Simulation summary

Formula, Symmetry, Case, Method, Remark, Result
Y3Sn7, #65, -, r2SCAN meta-GGA, -, volume 26.1 Å³/atom
Ga4P3Sb, Amm2, -, optPBE-vdW, -, lowest optical phonon at the zone centre (negative if imaginary) 49.26 cm⁻¹
Ga7P4As2Sb, #8, "neutral missing gallium atom (V_Ga) (site 7 of 7), 42-atom host supercell", vdW-DF2, -, calculated gap between filled and empty levels 0.000 eV
LaPt2Ga2, #139, -, r2SCAN meta-GGA, -, "electrons per atom (filled shells, La 5d) 2.0; band centre from the Fermi level (filled shells, La 5d) -2.71 eV; electrons per atom (filled shells, La 4f) 0.2; band centre from the Fermi level (filled shells, La 4f) -2.15 eV; electrons per atom (filled shells, Pt 5d) 8.9; band centre from the Fermi level (filled shells, Pt 5d) -3.57 eV"
Y(SeO3)F, P21/m, "interstitial O, in the growth that favours it most", r²SCAN with HSE06 band edges, -, formation energy with Fermi level at valence band top (charge +1) 1.76 eV; formation energy with Fermi level at valence band top (charge -1) 4.27 eV; formation energy with Fermi level at valence band top (charge -2) 7.45 eV
Lu2Cr2C3, #12, -, r2SCAN meta-GGA, -, log moment slope with log volume 4.92; hydrostatic bulk modulus 164 GPa
SbAs, R-3m, -, r²SCAN+rVV10, -, reflectance (450 nm) 66 %; reflectance (550 nm) 60 %; reflectance (633 nm) 60 %; reflectance (650 nm) 60 %
Ir3Ge, #225, -, PBEsol+SOC, -, density of states within about 0.2 eV of the Fermi level 1.443 states/eV per atom
C14H18Cl2N2O2, P-1, -, HSE06 hybrid DFT, -, calculated least direct gap 3.84 eV; calculated band gap with spin-orbit coupling 3.81 eV
Ca3MgCu2, #123, -, DFT (PBEsol), -, volume 24.2 Å³/atom
LiLuTeS, #156, -, r²SCAN+rVV10, -, bulk modulus 45 GPa
Sr6CaHf(BO3)6, #148, -, r²SCANh, -, static dielectric constant 11.4
HfO2, #29, strontium-zirconium pair (Sr_Hf–Zr_Hf), PBE0, the host may rearrange around Sr_Hf–Zr_Hf(+1); the host may rearrange around Sr_Hf(+1), binding energy (positive if they attract) (Sr_Hf(+1) + Zr_Hf(0) → Sr_Hf–Zr_Hf(+1)) 0.02 eV
AgAlSeS, Cc, at 300 K, r2SCAN meta-GGA, -, lattice thermal conductivity (a) 0.89 W/(m K); lattice thermal conductivity (b) 0.76 W/(m K); lattice thermal conductivity (c) 0.95 W/(m K)
B2 RhAl, #221, -, r2SCAN meta-GGA, -, mean Bader basin volume (Rh) 21.4 Å³; mean Bader basin volume (Al) 5.0 Å³
Cr4MnAl2, I4/mmm, -, r2SCAN meta-GGA, -, bulk modulus 107 GPa
C14H11EuN2O11, P-1, -, r²SCAN+rVV10, -, mean Bader basin volume (N) 12.7 Å³; mean Bader basin volume (H) 3.2 Å³; mean Bader basin volume (Eu) 14.6 Å³; mean Bader basin volume (C) 8.4 Å³; mean Bader basin volume (O) 16.0 Å³
TiGe2 contact to AlGaSb2(110), -, -, r2SCAN meta-GGA, -, interface energy 1.13 J/m²
Cu7Zn2, P-62m, -, r2SCAN meta-GGA, -, formation energy -0.03 eV/atom
delta-SrSiO3, -, mobile electrons, HSE06 + SOC, -, Seebeck coefficient at 900 K (doping 1e+18 per cm³) -541 μV/K; Seebeck coefficient at 900 K (doping 1e+19 per cm³) -345 μV/K; Seebeck coefficient at 900 K (doping 1e+20 per cm³) -161 μV/K
K3Ca2SbO6, #12, -, r2SCAN meta-GGA, -, electron effective mass 0.47 m_e
Gd3Si6N11, P4bm, -, r2SCAN meta-GGA, -, energy above hull 0.0 meV/atom; cohesive energy 6.15 eV/atom; density 5.48 g/cm³
HfZrAu4, P4/mmm, -, r2SCAN meta-GGA, -, magnetisation 0.019 T; spin polarisation at Fermi level 1 %
Y8NiAu2, #12, -, r2SCAN meta-GGA, -, field gradient Vzz (Ni) 2.30 ×10²¹ V/m²; field gradient's asymmetry (Ni) 0.78; quadrupole coupling size (Ni) 9.00 MHz; highest NQR line (Ni) 4.93 MHz